Computed values

1. Sc2NbAlC [P4/mmm]: r2SCAN+rVV10 ν_NQR of the highest-frequency ⁹³Nb line 39.58 MHz
2. SnP₂S₆ [R3]: HSE06 hybrid DFT E_f -0.33 eV per atom